{"formula": "C₃H₉AlCl₃P", "sg": "P2₁/m, #11", "xc": "r2SCAN+rVV10", "heat capacity C_v at 50 K [J/(mol K)]": 66, "heat capacity C_v at 100 K [J/(mol K)]": 119, "heat capacity C_v at 200 K [J/(mol K)]": 172, "heat capacity C_v at 298 K [J/(mol K)]": 207, "heat capacity C_v at 600 K [J/(mol K)]": 282, "heat capacity C_v at 1000 K [J/(mol K)]": 335}
{"formula": "Ti5CuSb3", "sg": "P63/mcm", "xc": "r2SCAN", "heat capacity C_v at 50 K [J/(mol K)]": 51.3, "heat capacity C_v at 100 K [J/(mol K)]": 130.5, "heat capacity C_v at 200 K [J/(mol K)]": 192.6, "heat capacity C_v at 298 K [J/(mol K)]": 208.8, "heat capacity C_v at 600 K [J/(mol K)]": 220.5, "heat capacity C_v at 1000 K [J/(mol K)]": 223.2}
{"formula": "K₂CdO₂", "sg": "Pbcn, #60", "xc": "r2SCAN", "heat capacity C_v at 50 K [J/(mol K)]": 36.0, "heat capacity C_v at 100 K [J/(mol K)]": 71.0, "heat capacity C_v at 200 K [J/(mol K)]": 102.0, "heat capacity C_v at 298 K [J/(mol K)]": 113.0, "heat capacity C_v at 600 K [J/(mol K)]": 121.5, "heat capacity C_v at 1000 K [J/(mol K)]": 123.5}
{"formula": "Y2MnCrO6", "sg": "P21/c", "xc": "r2SCAN+U", "heat capacity C_v at 50 K [J/(mol K)]": 20, "heat capacity C_v at 100 K [J/(mol K)]": 68, "heat capacity C_v at 200 K [J/(mol K)]": 150, "heat capacity C_v at 298 K [J/(mol K)]": 193, "heat capacity C_v at 600 K [J/(mol K)]": 233, "heat capacity C_v at 1000 K [J/(mol K)]": 243}
{"formula": "NiPtSi₂", "sg": "P2₁/m, #11", "xc": "r2SCAN", "heat capacity C_v at 50 K [J/(mol K)]": 18.8, "heat capacity C_v at 100 K [J/(mol K)]": 47.6, "heat capacity C_v at 200 K [J/(mol K)]": 78.0, "heat capacity C_v at 298 K [J/(mol K)]": 88.8, "heat capacity C_v at 600 K [J/(mol K)]": 96.8, "heat capacity C_v at 1000 K [J/(mol K)]": 98.8}
{"formula": "CaV(BO₃)₂", "sg": "P-1, #2", "xc": "r2SCAN+U", "heat capacity C_v at 50 K [J/(mol K)]": 15, "heat capacity C_v at 100 K [J/(mol K)]": 55, "heat capacity C_v at 200 K [J/(mol K)]": 119, "heat capacity C_v at 298 K [J/(mol K)]": 157, "heat capacity C_v at 600 K [J/(mol K)]": 212, "heat capacity C_v at 1000 K [J/(mol K)]": 234}
{"formula": "NH4FeBr3", "sg": "P1", "xc": "r2SCAN+U+rVV10", "heat capacity C_v at 50 K [J/(mol K)]": 63.0, "heat capacity C_v at 100 K [J/(mol K)]": 110.7, "heat capacity C_v at 200 K [J/(mol K)]": 137.7, "heat capacity C_v at 298 K [J/(mol K)]": 144.9, "heat capacity C_v at 600 K [J/(mol K)]": 163.8, "heat capacity C_v at 1000 K [J/(mol K)]": 183.6}
{"formula": "Zn4SeS3", "sg": "P-43m", "xc": "r2SCAN", "heat capacity C_v at 50 K [J/(mol K)]": 51.2, "heat capacity C_v at 100 K [J/(mol K)]": 109.6, "heat capacity C_v at 200 K [J/(mol K)]": 164.8, "heat capacity C_v at 298 K [J/(mol K)]": 182.4, "heat capacity C_v at 600 K [J/(mol K)]": 195.2, "heat capacity C_v at 1000 K [J/(mol K)]": 197.6}
{"formula": "CrSn(PO₄)₂", "sg": "P2₁/m, #11", "xc": "r2SCAN+U", "heat capacity C_v at 50 K [J/(mol K)]": 28, "heat capacity C_v at 100 K [J/(mol K)]": 79, "heat capacity C_v at 200 K [J/(mol K)]": 151, "heat capacity C_v at 298 K [J/(mol K)]": 196, "heat capacity C_v at 600 K [J/(mol K)]": 259, "heat capacity C_v at 1000 K [J/(mol K)]": 283}
{"formula": "orthorhombic thallium bromide (TlBr)", "xc": "r2SCAN+rVV10", "heat capacity C_v at 50 K [J/(mol K)]": 38.6, "heat capacity C_v at 100 K [J/(mol K)]": 46.6, "heat capacity C_v at 200 K [J/(mol K)]": 49.0, "heat capacity C_v at 298 K [J/(mol K)]": 49.4, "heat capacity C_v at 600 K [J/(mol K)]": 49.8, "heat capacity C_v at 1000 K [J/(mol K)]": 49.8, "expt.": "TlBr (cubic, Pm-3m): heat capacity 50.54 J/(mol K) (single crystal)"}
{"formula": "TlPb₂Cl₅", "sg": "P2₁/c, #14", "xc": "r2SCAN+rVV10", "heat capacity C_v at 50 K [J/(mol K)]": 105.6, "heat capacity C_v at 100 K [J/(mol K)]": 160.8, "heat capacity C_v at 200 K [J/(mol K)]": 188.0, "heat capacity C_v at 298 K [J/(mol K)]": 194.4, "heat capacity C_v at 600 K [J/(mol K)]": 198.4, "heat capacity C_v at 1000 K [J/(mol K)]": 199.2}
{"formula": "BaMnAsF", "sg": "P4/nmm, #129", "xc": "r2SCAN", "heat capacity C_v at 50 K [J/(mol K)]": 30.4, "heat capacity C_v at 100 K [J/(mol K)]": 64.8, "heat capacity C_v at 200 K [J/(mol K)]": 88.0, "heat capacity C_v at 298 K [J/(mol K)]": 94.4, "heat capacity C_v at 600 K [J/(mol K)]": 98.4, "heat capacity C_v at 1000 K [J/(mol K)]": 99.2}
{"formula": "strontium carbide-II (SrC2)", "xc": "r2SCAN", "heat capacity C_v at 50 K [J/(mol K)]": 15.9, "heat capacity C_v at 100 K [J/(mol K)]": 37.5, "heat capacity C_v at 200 K [J/(mol K)]": 56.1, "heat capacity C_v at 298 K [J/(mol K)]": 61.5, "heat capacity C_v at 600 K [J/(mol K)]": 66.9, "heat capacity C_v at 1000 K [J/(mol K)]": 70.5}
{"formula": "SiSeS", "sg": "Ima2, #46", "xc": "r2SCAN+rVV10", "heat capacity C_v at 50 K [J/(mol K)]": 20.7, "heat capacity C_v at 100 K [J/(mol K)]": 36.0, "heat capacity C_v at 200 K [J/(mol K)]": 54.3, "heat capacity C_v at 298 K [J/(mol K)]": 63.3, "heat capacity C_v at 600 K [J/(mol K)]": 71.4, "heat capacity C_v at 1000 K [J/(mol K)]": 73.5}
{"formula": "Dy₂O₂(CN₂)", "sg": "P-3m1, #164", "xc": "r2SCAN", "heat capacity C_v at 50 K [J/(mol K)]": 21.7, "heat capacity C_v at 100 K [J/(mol K)]": 58.1, "heat capacity C_v at 200 K [J/(mol K)]": 103.6, "heat capacity C_v at 298 K [J/(mol K)]": 126.7, "heat capacity C_v at 600 K [J/(mol K)]": 153.3, "heat capacity C_v at 1000 K [J/(mol K)]": 164.5}
{"formula": "Na₃BiO₄", "sg": "P2/c, #13", "xc": "r2SCAN", "heat capacity C_v at 50 K [J/(mol K)]": 27.2, "heat capacity C_v at 100 K [J/(mol K)]": 76.0, "heat capacity C_v at 200 K [J/(mol K)]": 140.0, "heat capacity C_v at 298 K [J/(mol K)]": 167.2, "heat capacity C_v at 600 K [J/(mol K)]": 190.4, "heat capacity C_v at 1000 K [J/(mol K)]": 196.0}
{"formula": "AuGa₂", "sg": "Fm-3m, #225", "xc": "r2SCAN", "heat capacity C_v at 50 K [J/(mol K)]": 33.3, "heat capacity C_v at 100 K [J/(mol K)]": 57.9, "heat capacity C_v at 200 K [J/(mol K)]": 69.9, "heat capacity C_v at 298 K [J/(mol K)]": 72.6, "heat capacity C_v at 600 K [J/(mol K)]": 74.4, "heat capacity C_v at 1000 K [J/(mol K)]": 74.7}
{"formula": "Mn2(HPO3)F2", "sg": "Pnma", "xc": "r2SCAN+U", "heat capacity C_v at 50 K [J/(mol K)]": 27.0, "heat capacity C_v at 100 K [J/(mol K)]": 74.7, "heat capacity C_v at 200 K [J/(mol K)]": 129.6, "heat capacity C_v at 298 K [J/(mol K)]": 156.6, "heat capacity C_v at 600 K [J/(mol K)]": 193.5, "heat capacity C_v at 1000 K [J/(mol K)]": 209.7}
{"formula": "ScMn₆Ge₆", "sg": "P6/mmm, #191", "xc": "r2SCAN", "heat capacity C_v at 50 K [J/(mol K)]": 57, "heat capacity C_v at 100 K [J/(mol K)]": 173, "heat capacity C_v at 200 K [J/(mol K)]": 270, "heat capacity C_v at 298 K [J/(mol K)]": 298, "heat capacity C_v at 600 K [J/(mol K)]": 317, "heat capacity C_v at 1000 K [J/(mol K)]": 322}
{"formula": "Nb2CP", "sg": "P63/mmc", "xc": "r2SCAN", "heat capacity C_v at 50 K [J/(mol K)]": 8.4, "heat capacity C_v at 100 K [J/(mol K)]": 33.6, "heat capacity C_v at 200 K [J/(mol K)]": 65.6, "heat capacity C_v at 298 K [J/(mol K)]": 80.4, "heat capacity C_v at 600 K [J/(mol K)]": 94.0, "heat capacity C_v at 1000 K [J/(mol K)]": 97.6}
{"formula": "Cd4Se3S", "sg": "Pmn21", "xc": "r2SCAN+rVV10", "heat capacity C_v at 50 K [J/(mol K)]": 84.0, "heat capacity C_v at 100 K [J/(mol K)]": 142.4, "heat capacity C_v at 200 K [J/(mol K)]": 180.8, "heat capacity C_v at 298 K [J/(mol K)]": 190.4, "heat capacity C_v at 600 K [J/(mol K)]": 197.6, "heat capacity C_v at 1000 K [J/(mol K)]": 198.4}
{"formula": "AgGa₅S₈", "sg": "P-42m, #111", "xc": "r2SCAN", "heat capacity C_v at 50 K [J/(mol K)]": 85, "heat capacity C_v at 100 K [J/(mol K)]": 175, "heat capacity C_v at 200 K [J/(mol K)]": 276, "heat capacity C_v at 298 K [J/(mol K)]": 312, "heat capacity C_v at 600 K [J/(mol K)]": 339, "heat capacity C_v at 1000 K [J/(mol K)]": 346}
{"formula": "AuCr₃O₈", "sg": "C2/m, #12", "xc": "r2SCAN+U", "heat capacity C_v at 50 K [J/(mol K)]": 48, "heat capacity C_v at 100 K [J/(mol K)]": 100, "heat capacity C_v at 200 K [J/(mol K)]": 174, "heat capacity C_v at 298 K [J/(mol K)]": 216, "heat capacity C_v at 600 K [J/(mol K)]": 269, "heat capacity C_v at 1000 K [J/(mol K)]": 287}
{"formula": "SnB₂O₃F₂", "sg": "P31m, #157", "xc": "r2SCAN+rVV10", "heat capacity C_v at 50 K [J/(mol K)]": 19.2, "heat capacity C_v at 100 K [J/(mol K)]": 48.0, "heat capacity C_v at 200 K [J/(mol K)]": 89.6, "heat capacity C_v at 298 K [J/(mol K)]": 120.0, "heat capacity C_v at 600 K [J/(mol K)]": 168.0, "heat capacity C_v at 1000 K [J/(mol K)]": 186.4}
{"formula": "RbAuBr3", "sg": "C2/m", "xc": "r2SCAN+rVV10", "heat capacity C_v at 50 K [J/(mol K)]": 79.5, "heat capacity C_v at 100 K [J/(mol K)]": 105.5, "heat capacity C_v at 200 K [J/(mol K)]": 119.0, "heat capacity C_v at 298 K [J/(mol K)]": 122.0, "heat capacity C_v at 600 K [J/(mol K)]": 124.0, "heat capacity C_v at 1000 K [J/(mol K)]": 124.5}
{"formula": "SrCl2·6H2O", "sg": "P321", "xc": "r2SCAN+rVV10", "heat capacity C_v at 50 K [J/(mol K)]": 63, "heat capacity C_v at 100 K [J/(mol K)]": 145, "heat capacity C_v at 200 K [J/(mol K)]": 244, "heat capacity C_v at 298 K [J/(mol K)]": 296, "heat capacity C_v at 600 K [J/(mol K)]": 368, "heat capacity C_v at 1000 K [J/(mol K)]": 414}
{"formula": "Ca₂RhZrO₆", "sg": "P2₁/c, #14", "xc": "r2SCAN", "heat capacity C_v at 50 K [J/(mol K)]": 22, "heat capacity C_v at 100 K [J/(mol K)]": 80, "heat capacity C_v at 200 K [J/(mol K)]": 161, "heat capacity C_v at 298 K [J/(mol K)]": 199, "heat capacity C_v at 600 K [J/(mol K)]": 234, "heat capacity C_v at 1000 K [J/(mol K)]": 244}
{"formula": "Ba₃V₄O₁₃", "sg": "C2/c, #15", "xc": "r2SCAN", "heat capacity C_v at 50 K [J/(mol K)]": 108, "heat capacity C_v at 100 K [J/(mol K)]": 206, "heat capacity C_v at 200 K [J/(mol K)]": 316, "heat capacity C_v at 298 K [J/(mol K)]": 376, "heat capacity C_v at 600 K [J/(mol K)]": 454, "heat capacity C_v at 1000 K [J/(mol K)]": 480}
{"formula": "ZrRhAs", "sg": "F-43m, #216", "xc": "r2SCAN", "heat capacity C_v at 50 K [J/(mol K)]": 15.6, "heat capacity C_v at 100 K [J/(mol K)]": 44.7, "heat capacity C_v at 200 K [J/(mol K)]": 65.1, "heat capacity C_v at 298 K [J/(mol K)]": 70.2, "heat capacity C_v at 600 K [J/(mol K)]": 73.5, "heat capacity C_v at 1000 K [J/(mol K)]": 74.4}
{"formula": "C₁₆H₂₀CaO₁₂P₂", "sg": "P-1, #2", "xc": "r2SCAN+rVV10", "heat capacity C_v at 50 K [J/(mol K)]": 97, "heat capacity C_v at 100 K [J/(mol K)]": 209, "heat capacity C_v at 200 K [J/(mol K)]": 372, "heat capacity C_v at 298 K [J/(mol K)]": 515, "heat capacity C_v at 600 K [J/(mol K)]": 821, "heat capacity C_v at 1000 K [J/(mol K)]": 1015}
{"formula": "LaMg2NbN4", "sg": "Pmn21", "xc": "r2SCAN", "heat capacity C_v at 50 K [J/(mol K)]": 21.6, "heat capacity C_v at 100 K [J/(mol K)]": 57.6, "heat capacity C_v at 200 K [J/(mol K)]": 117.6, "heat capacity C_v at 298 K [J/(mol K)]": 150.4, "heat capacity C_v at 600 K [J/(mol K)]": 184.0, "heat capacity C_v at 1000 K [J/(mol K)]": 193.6}
{"formula": "MnSnF₆", "sg": "R-3, #148", "xc": "r2SCAN+U", "heat capacity C_v at 50 K [J/(mol K)]": 39.2, "heat capacity C_v at 100 K [J/(mol K)]": 89.6, "heat capacity C_v at 200 K [J/(mol K)]": 144.0, "heat capacity C_v at 298 K [J/(mol K)]": 168.0, "heat capacity C_v at 600 K [J/(mol K)]": 190.4, "heat capacity C_v at 1000 K [J/(mol K)]": 196.0}